Computed values

Ba3CaRu2Se9 [P-3m1] by LDA -> volume of the conventional unit cell 386.9 Å³, number of atoms in the cell 15
K2CdGe2F12 [R3m] by r2SCAN -> unit cell volume (hexagonal axes, Z = 3) 775.2 Å³
Ag2VI3O11 [Pbca] by revPBE -> unit cell volume 2413 Å³, number of formula units Z 8, volume per atom 17.74 Å³
BeSnB2O5 [P21/c] by r2SCAN -> unit cell volume 396.7 Å³, number of formula units Z 4
Y4Co3NiSn2 [Cm] by PBEsol -> unit cell volume 391.3 Å³, number of atoms in the cell 20
KAuSe [Cmcm] by HSE06 -> unit cell volume (12 atoms) 378.9 Å³, volume per atom 31.58 Å³
YRuRhP2 [I-4m2] by r2SCAN -> unit cell volume 154.0 Å³, number of formula units Z 2
FeCoSn4 [I422] by r2SCAN -> cell volume 228.4 Å³, number of formula units Z 2
Li2LaCu9 [R-3m] by r2SCAN -> cell volume V (hexagonal axes) 521.3 Å³, number of atoms in the cell 36
CuNbS3 [C2/m] by PBEsol -> volume of the unit cell (40 atoms) 783.4 Å³
Bi2O5 [C2/c] by r²SCAN+rVV10 -> unit cell volume 371.6 Å³, number of formula units Z 4
Ca5Sb3 [P6_3/mcm] by PBEsol -> volume of the conventional unit cell 476.5 Å³, number of atoms in the cell 16
Na2SeS [P6_3mc] by LDA -> conventional cell volume (8 atoms) 176.3 Å³
NdAgSn [P6_3mc] by r2SCAN -> unit-cell volume 152.2 Å³, number of atoms in the cell 6
AuBrCl [P2_1/c] by r²SCAN+rVV10 -> volume of the conventional unit cell (Z = 4) 304.8 Å³, volume per atom 25.40 Å³
MgPtO3 [R-3] by r2SCAN -> volume of the conventional unit cell (hexagonal axes) 322.8 Å³, number of formula units Z 6, volume per atom 10.76 Å³